With DFT (r2SCAN), we obtain for InGa$_{2}$Sn (P4/mmm) a ΔH$_{f}$ of 0.16 eV atom⁻¹. With DFT (r2SCAN), we obtain for Sr$_{7}$Y$_{6}$SF$_{30}$ (R$\bar{3}$) a root-mean-square displacement of fluorine along the c axis at 298 K of 0.110 Å and a square root of the mean-square displacement (MSD) of F along an axis normal to c at 298 K of 0.108 Å.